First-principles data

crystal; symmetry; method; result
Sr2IrPtAl4; Amm2; r2SCAN; "reflectance at a wavelength of 450 nm 37 %; reflectance at a wavelength of 550 nm 49 %; reflectance at a wavelength of 633 nm 59 %; reflectance at a wavelength of 650 nm 60 %"
ZrPtAuZn; F-43m; r2SCAN; "reflectance at a wavelength of 450 nm 35 %; reflectance at a wavelength of 550 nm 46 %; reflectance at a wavelength of 633 nm 43 %; reflectance at a wavelength of 650 nm 48 %"
Ca2RhPd; P4/mmm; r2SCAN; "reflectance at a wavelength of 450 nm 53 %; reflectance at a wavelength of 550 nm 61 %; reflectance at a wavelength of 633 nm 66 %; reflectance at a wavelength of 650 nm 66 %"
La2YS3; I4/mmm; r2SCAN; "reflectance at a wavelength of 450 nm 19 %; reflectance at a wavelength of 550 nm 40 %; reflectance at a wavelength of 633 nm 69 %; reflectance at a wavelength of 650 nm 72 %"
Y2CuZn4Al3; P-4m2; r2SCAN; "reflectance at a wavelength of 450 nm 49 %; reflectance at a wavelength of 550 nm 50 %; reflectance at a wavelength of 633 nm 51 %; reflectance at a wavelength of 650 nm 50 %"
LaNiAu; P2_1/c; r2SCAN; "reflectance at a wavelength of 450 nm 53 %; reflectance at a wavelength of 550 nm 54 %; reflectance at a wavelength of 633 nm 55 %; reflectance at a wavelength of 650 nm 55 %"
Ba2Ir2Ga2B; C2/m; r2SCAN; "reflectance at a wavelength of 450 nm 40 %; reflectance at a wavelength of 550 nm 40 %; reflectance at a wavelength of 633 nm 41 %; reflectance at a wavelength of 650 nm 40 %"
La2RhSi3; P6/mmm; r2SCAN; "reflectance at a wavelength of 450 nm 44 %; reflectance at a wavelength of 550 nm 48 %; reflectance at a wavelength of 633 nm 48 %; reflectance at a wavelength of 650 nm 49 %"
Bi2In2Te5; P-3m1; r2SCAN+rVV10; "reflectance at a wavelength of 450 nm 67 %; reflectance at a wavelength of 550 nm 63 %; reflectance at a wavelength of 633 nm 60 %; reflectance at a wavelength of 650 nm 60 %"
Y3AsSe2; Immm; r2SCAN; "reflectance at a wavelength of 450 nm 18 %; reflectance at a wavelength of 550 nm 8 %; reflectance at a wavelength of 633 nm 25 %; reflectance at a wavelength of 650 nm 35 %"
Pd8In2Al; Immm; r2SCAN; "reflectance at a wavelength of 450 nm 54 %; reflectance at a wavelength of 550 nm 60 %; reflectance at a wavelength of 633 nm 64 %; reflectance at a wavelength of 650 nm 65 %"
Cs4KZn3F12; Im-3m; r2SCAN; "reflectance at a wavelength of 450 nm 10 %; reflectance at a wavelength of 550 nm 5 %; reflectance at a wavelength of 633 nm 5 %; reflectance at a wavelength of 650 nm 5 %"
SrCoGa5; P4/mmm; r2SCAN; "reflectance at a wavelength of 450 nm 65 %; reflectance at a wavelength of 550 nm 65 %; reflectance at a wavelength of 633 nm 64 %; reflectance at a wavelength of 650 nm 63 %"
Ca2Pt4Zn5; Fmmm; r2SCAN; "reflectance at a wavelength of 450 nm 52 %; reflectance at a wavelength of 550 nm 57 %; reflectance at a wavelength of 633 nm 63 %; reflectance at a wavelength of 650 nm 64 %"
SrNiRhGe2; P4/nmm; r2SCAN; "reflectance at a wavelength of 450 nm 45 %; reflectance at a wavelength of 550 nm 53 %; reflectance at a wavelength of 633 nm 57 %; reflectance at a wavelength of 650 nm 57 %"
Ti4Mn3Pt; Pmmm; r2SCAN; "reflectance at a wavelength of 450 nm 54 %; reflectance at a wavelength of 550 nm 53 %; reflectance at a wavelength of 633 nm 55 %; reflectance at a wavelength of 650 nm 56 %"
Sc3Ag2Ga3; Cmcm; r2SCAN; "reflectance at a wavelength of 450 nm 44 %; reflectance at a wavelength of 550 nm 48 %; reflectance at a wavelength of 633 nm 51 %; reflectance at a wavelength of 650 nm 53 %"
Y2Rh4Sn3; Cmce; r2SCAN; "reflectance at a wavelength of 450 nm 47 %; reflectance at a wavelength of 550 nm 53 %; reflectance at a wavelength of 633 nm 53 %; reflectance at a wavelength of 650 nm 53 %"
PuSb; Fm-3m; r2SCAN+rVV10; "reflectance at a wavelength of 450 nm 33 %; reflectance at a wavelength of 550 nm 38 %; reflectance at a wavelength of 633 nm 40 %; reflectance at a wavelength of 650 nm 40 %"
MgRh2Ga2; P4/mbm; r2SCAN; "reflectance at a wavelength of 450 nm 48 %; reflectance at a wavelength of 550 nm 53 %; reflectance at a wavelength of 633 nm 54 %; reflectance at a wavelength of 650 nm 54 %"
YMnCoSi2; I-4m2; r2SCAN; "reflectance at a wavelength of 450 nm 45 %; reflectance at a wavelength of 550 nm 45 %; reflectance at a wavelength of 633 nm 45 %; reflectance at a wavelength of 650 nm 45 %"
LaNi4As3; P4/mmm; r2SCAN; "reflectance at a wavelength of 450 nm 40 %; reflectance at a wavelength of 550 nm 51 %; reflectance at a wavelength of 633 nm 51 %; reflectance at a wavelength of 650 nm 52 %"
AgZnSb; C2/m; r2SCAN; "reflectance at a wavelength of 450 nm 56 %; reflectance at a wavelength of 550 nm 50 %; reflectance at a wavelength of 633 nm 50 %; reflectance at a wavelength of 650 nm 51 %"
CaTaRh; P4/nmm; r2SCAN; "reflectance at a wavelength of 450 nm 36 %; reflectance at a wavelength of 550 nm 47 %; reflectance at a wavelength of 633 nm 48 %; reflectance at a wavelength of 650 nm 47 %"
SrY3Co; Pm-3m; r2SCAN; "reflectance at a wavelength of 450 nm 56 %; reflectance at a wavelength of 550 nm 52 %; reflectance at a wavelength of 633 nm 56 %; reflectance at a wavelength of 650 nm 58 %"
Ba2Pd6AuSb; C2/m; r2SCAN; "reflectance at a wavelength of 450 nm 51 %; reflectance at a wavelength of 550 nm 54 %; reflectance at a wavelength of 633 nm 52 %; reflectance at a wavelength of 650 nm 52 %"
Ag2Sn3Se6; C2/m; r2SCAN; "reflectance at a wavelength of 450 nm 34 %; reflectance at a wavelength of 550 nm 39 %; reflectance at a wavelength of 633 nm 39 %; reflectance at a wavelength of 650 nm 39 %"
Mg4Pd2CuAu; R-3m; r2SCAN; "reflectance at a wavelength of 450 nm 66 %; reflectance at a wavelength of 550 nm 63 %; reflectance at a wavelength of 633 nm 76 %; reflectance at a wavelength of 650 nm 80 %"
Ag2BiSbSe4; I-4m2; r2SCAN; "reflectance at a wavelength of 450 nm 61 %; reflectance at a wavelength of 550 nm 56 %; reflectance at a wavelength of 633 nm 58 %; reflectance at a wavelength of 650 nm 57 %"
MgIn4Sn3; Immm; r2SCAN; "reflectance at a wavelength of 450 nm 85 %; reflectance at a wavelength of 550 nm 84 %; reflectance at a wavelength of 633 nm 85 %; reflectance at a wavelength of 650 nm 85 %"
Th6Mg23; Fm-3m; r2SCAN; "reflectance at a wavelength of 450 nm 69 %; reflectance at a wavelength of 550 nm 77 %; reflectance at a wavelength of 633 nm 77 %; reflectance at a wavelength of 650 nm 78 %"
SrAg2Ga2; I4/mmm; r2SCAN; minimum reflectance of the dip 62 %